Computed values

PBEsol+DMFT run on TaTiPt2 (P4/mmm) finished: Sommerfeld parameter γ = 13.416 mJ/(mol K²)
PBEsol+DMFT run on L12 CoPt3, uniaxial [001] strain of +0.5% finished: Sommerfeld parameter γ = 76.64 mJ/(mol K²)
PBEsol+DMFT run on Ca2Rh2Zn (Immm) finished: Sommerfeld parameter γ = 4.880 mJ/(mol K²)
PBEsol+DMFT run on Mg6Rh2Pt (P-3m1) finished: Sommerfeld parameter γ = 5.832 mJ/(mol K²)